r²SCAN+rVV10 gives monoclinic bismuth aluminum selenide BiAlSe (P2₁/m) an isochoric heat capacity CV at T = 50 K of 29.7 J/(mol K), an isochoric heat capacity CV at T = 100 K of 48.6 J/(mol K), an isochoric heat capacity CV at T = 200 K of 64.5 J/(mol K), an isochoric heat capacity CV at T = 298 K of 69.6 J/(mol K), an isochoric heat capacity CV at T = 600 K of 73.5 J/(mol K) and an isochoric heat capacity CV at T = 1000 K of 74.4 J/(mol K).

PBEsol+DMFT predicts that AlCTi₂ MAX phase (uniaxial [0001] strain of -2%) has a Sommerfeld coefficient of 3.372 mJ/(mol K²). In the lab, unstrained AlCTi2 (MAX phase, P63/mmc) shows a Sommerfeld coefficient of 4.6 mJ/(mol K²) (low-temperature heat capacity).

PET-MAD, harmonic, on a structure that the potential relaxed and DFT didn't gives monoclinic F₄GaH (P2₁/c) a MLIP ratio of the top to the bottom of the first phonon gap (1 if gapless) of 1.1, a zero-point energy from a machine-learned potential of 86.5 meV/atom and a MLIP vibrational entropy S_vib at 298 K of 117.6 J/(mol K).

PBEsol predicts that hexagonal barium copper antimonide BaCuSb (P-6m2) has a S at 298.15 K of 132.33 J/(mol K).

r²SCAN+rVV10 predicts that orthorhombic strontium gold arsenide Sr₂AuAs (Amm2) has an energy above the ground-state hull of 71 meV/atom, an energy of cohesion of 3.76 eV/atom, a N(EF) of 0.08 per eV per atom, an unenhanced Sommerfeld coefficient γ of 0.72 mJ/(mol K²), a mass density of 6.54 g cm⁻³ and an E_form (SOC) of -1.063 eV/atom.

r²SCAN gives rhombohedral intermetallic Y₂Ni₁₇ (R-3m) an energy above the ground-state hull of 16 meV/atom, an energy of cohesion of 4.77 eV/atom, a N(EF) of 1.04 per eV per atom, an unenhanced Sommerfeld coefficient γ of 46.4 mJ/(mol K²) and a mass density of 8.38 g cm⁻³. Experiment gives Y2Ni17 (P63/mmc) a density of 8.126 g/cm³ (from lattice constants).

r²SCAN predicts that YTh4S5 (I4/m) has an energy above the ground-state hull of 14 meV/atom, an energy of cohesion of 6.34 eV/atom, a N(EF) of 0.55 per eV per atom, an unenhanced Sommerfeld coefficient γ of 12.9 mJ/(mol K²), a mass density of 8.50 g cm⁻³ and an E_form (SOC) of -2.059 eV/atom.

r²SCAN gives tetragonal intermetallic Fe₃Pd₁₂Pt (P4/mmm) an energy above the ground-state hull of 24 meV/atom, an energy of cohesion of 4.44 eV/atom, a N(EF) of 0.75 per eV per atom, an unenhanced Sommerfeld coefficient γ of 28.2 mJ/(mol K²), a mass density of 11.7 g cm⁻³ and an E_form (SOC) of -0.128 eV/atom.

r²SCAN predicts that orthorhombic Ge₂Sc₇Te₂ (Imm2) has an energy above the ground-state hull of 41 meV/atom, an energy of cohesion of 4.59 eV/atom, a N(EF) of 0.55 per eV per atom, an unenhanced Sommerfeld coefficient γ of 14.2 mJ/(mol K²), a mass density of 4.81 g cm⁻³ and an E_form (SOC) of -0.909 eV/atom.

r²SCAN predicts that orthorhombic H₄MgN₁₂P₆ (Cmce) has a vibrational entropy S_vib at T = 50 K of 5 J/(mol K), a vibrational entropy S_vib at T = 100 K of 32 J/(mol K), a vibrational entropy S_vib at T = 200 K of 120 J/(mol K), a vibrational entropy S_vib at T = 298 K of 212 J/(mol K), a vibrational entropy S_vib at T = 600 K of 465 J/(mol K) and a vibrational entropy S_vib at T = 1000 K of 706 J/(mol K).

r²SCAN gives hexagonal yttrium nickel aluminum sulfide Y₃NiAlS₇ (P6₃) an isochoric heat capacity CV at T = 50 K of 59 J/(mol K), an isochoric heat capacity CV at T = 100 K of 154 J/(mol K), an isochoric heat capacity CV at T = 200 K of 240 J/(mol K), an isochoric heat capacity CV at T = 298 K of 269 J/(mol K), an isochoric heat capacity CV at T = 600 K of 292 J/(mol K) and an isochoric heat capacity CV at T = 1000 K of 296 J/(mol K).

r²SCAN gives tetragonal intermetallic NbCrPt₂ (P4/mmm) an energy above the ground-state hull of 81 meV/atom, an energy of cohesion of 5.83 eV/atom, a N(EF) of 0.85 per eV per atom, an unenhanced Sommerfeld coefficient γ of 8.04 mJ/(mol K²), a mass density of 14.6 g cm⁻³ and an E_form (SOC) of -0.506 eV/atom.

r²SCAN gives tetragonal strontium nickel phosphide SrNi₂P₂ (I4/mmm) an electronic heat capacity of 2.0 J/(mol K).

r²SCAN+U predicts that monoclinic yttrium copper oxide Y₄CuO₇ (C2/m) has an energy above the ground-state hull of 80 meV/atom, a N(EF) of 0.06 per eV per atom, an unenhanced Sommerfeld coefficient γ of 1.7 mJ/(mol K²) and a mass density of 5.71 g cm⁻³.

r²SCAN gives tetragonal intermetallic NbCrPt₆ (P4/mmm) an energy above the ground-state hull of 0.0 meV/atom, an energy of cohesion of 6.04 eV/atom, a N(EF) of 0.64 per eV per atom, an unenhanced Sommerfeld coefficient γ of 12.00 mJ/(mol K²), a mass density of 17.83 g cm⁻³ and an E_form (SOC) of -0.521 eV/atom.

r²SCAN+U predicts that monoclinic barium cobalt indium oxide Ba₂CoInO₅ (P2₁) has a vibrational entropy S_vib at T = 50 K of 24.3 J/(mol K), a vibrational entropy S_vib at T = 100 K of 73.8 J/(mol K), a vibrational entropy S_vib at T = 200 K of 165.6 J/(mol K), a vibrational entropy S_vib at T = 298 K of 236.7 J/(mol K), a vibrational entropy S_vib at T = 600 K of 379.8 J/(mol K) and a vibrational entropy S_vib at T = 1000 K of 491.4 J/(mol K).

r²SCAN predicts that tetragonal intermetallic V₂ReRu (P4/mmm) has an energy above the ground-state hull of 5 meV/atom, an energy of cohesion of 6.18 eV/atom, a N(EF) of 0.84 per eV per atom, an unenhanced Sommerfeld coefficient γ of 7.88 mJ/(mol K²), a mass density of 11.88 g cm⁻³ and an E_form (SOC) of -0.367 eV/atom.

r²SCAN gives HfZr2Sn (P4/mmm) an energy above the ground-state hull of 79 meV/atom, an energy of cohesion of 5.60 eV/atom, a N(EF) of 0.89 per eV per atom, an unenhanced Sommerfeld coefficient γ of 8.44 mJ/(mol K²), a mass density of 9.04 g cm⁻³ and an E_form (SOC) of -0.349 eV/atom.

r²SCAN predicts that hexagonal yttrium manganese boride YMn₄B (P6/mmm) has an energy above the ground-state hull of 79 meV/atom, an energy of cohesion of 4.03 eV/atom, a N(EF) of 0.83 per eV per atom, an unenhanced Sommerfeld coefficient γ of 11.70 mJ/(mol K²) and a mass density of 6.05 g cm⁻³.

PBEsol+DMFT predicts that the (001) surface of VAl12 (Im-3) (11.3 Å film) has a Sommerfeld coefficient of 19.12 mJ/(mol K²).

PBEsol+DMFT at 600 K with a fixed double counting, paramagnetic gives Chevrel-phase AgMo₆S₈ (double counting: fixed, kelvin: 600) a charge gap of the paramagnetic DMFT solution of 0.0 eV, a DFT+DMFT mass enhancement factor of 1.11, a DMFT electronic specific heat coefficient per formula unit of 21.3 mJ/(mol K²), a largest screened local moment along one axis from paramagnetic DMFT of 0.10 μ_B and a largest equal-time local moment along one axis in DMFT of 1.73 μ_B. In the lab, AgMo6S8 (Chevrel phase, R-3) shows a Sommerfeld coefficient of 41 mJ/(mol K²) (single crystal, normal state at 60 kOe, extrapolated to 0 K, thermal relaxation calorimetry). In the lab, AgMo6S8 (Chevrel, R-3) shows a band gap of 0 eV (a metal, no gap).

r²SCAN+rVV10 gives monoclinic Pt₂S₆Sb (C2/m) an energy above the ground-state hull of 50 meV/atom, an energy of cohesion of 4.06 eV/atom, a N(EF) of 0.29 per eV per atom, an unenhanced Sommerfeld coefficient γ of 6.03 mJ/(mol K²), a mass density of 6.26 g cm⁻³ and an E_form (SOC) of -0.335 eV/atom.

PBEsol+DMFT predicts that cubic intermetallic LiNi₇ (Fm-3m) (using the PtNi₇ cell parameters) has a Sommerfeld coefficient of 134.56 mJ/(mol K²).

r²SCAN predicts that hexagonal lanthanum aluminum germanide LaAl₃Ge₂ (P6₃/mmc) has an energy above the ground-state hull of 112 meV/atom, an energy of cohesion of 4.09 eV/atom, a N(EF) of 0.38 per eV per atom, an unenhanced Sommerfeld coefficient γ of 5.34 mJ/(mol K²) and a mass density of 5.04 g cm⁻³.

r²SCAN predicts that Ge(TeO3)2 (P21/c) has a vibrational entropy S_vib at T = 50 K of 17.1 J/(mol K), a vibrational entropy S_vib at T = 100 K of 52.2 J/(mol K), a vibrational entropy S_vib at T = 200 K of 120.6 J/(mol K), a vibrational entropy S_vib at T = 298 K of 179.1 J/(mol K), a vibrational entropy S_vib at T = 600 K of 310.5 J/(mol K) and a vibrational entropy S_vib at T = 1000 K of 418.5 J/(mol K).

r²SCAN predicts that tetragonal FPRuSr (P4/nmm) has an energy above the ground-state hull of 0.0 meV/atom, an energy of cohesion of 5.35 eV/atom, a N(EF) of 0.24 per eV per atom, an unenhanced Sommerfeld coefficient γ of 2.24 mJ/(mol K²) and a mass density of 5.67 g cm⁻³.

r²SCAN predicts that monoclinic iron palladium antimonide Fe₃PdSb₈ (P2/m) has an energy above the ground-state hull of 58 meV/atom, an energy of cohesion of 3.24 eV/atom, a N(EF) of 0.18 per eV per atom, an unenhanced Sommerfeld coefficient γ of 5.2 mJ/(mol K²), a mass density of 8.07 g cm⁻³ and an E_form (SOC) of -0.032 eV/atom.

r²SCAN predicts that orthorhombic intermetallic ZrTi₇Co₅ (Imm2) has an energy above the ground-state hull of 147 meV/atom, an energy of cohesion of 4.94 eV/atom, a N(EF) of 1.04 per eV per atom, an unenhanced Sommerfeld coefficient γ of 31.7 mJ/(mol K²) and a mass density of 6.31 g cm⁻³.

r²SCAN+rVV10 gives YScSb (I4/mmm) an energy above the ground-state hull of 22 meV/atom, an energy of cohesion of 4.79 eV/atom, a N(EF) of 0.85 per eV per atom, an unenhanced Sommerfeld coefficient γ of 5.97 mJ/(mol K²), a mass density of 5.52 g cm⁻³ and an E_form (SOC) of -1.007 eV/atom.

r²SCAN+U gives cubic CaEuFeNbO₆ (F-43m) an energy above the ground-state hull of 89 meV/atom, a N(EF) of 0.14 per eV per atom, an unenhanced Sommerfeld coefficient γ of 3.3 mJ/(mol K²) and a mass density of 5.88 g cm⁻³.

r²SCAN, harmonic, at constant volume predicts that C15 ZrZn2 (Fd-3m) has a CV(298 K) from r2SCAN harmonic phonons of 71.4 J/(mol K).

r²SCAN predicts that tetragonal AgCuHgS₄Sn (I-4) has an energy above the ground-state hull of 2 meV/atom, an energy of cohesion of 3.14 eV/atom, a N(EF) of 0.003 per eV per atom, an unenhanced Sommerfeld coefficient γ of 0.056 mJ/(mol K²), a mass density of 5.61 g cm⁻³ and an E_form (SOC) of -0.348 eV/atom.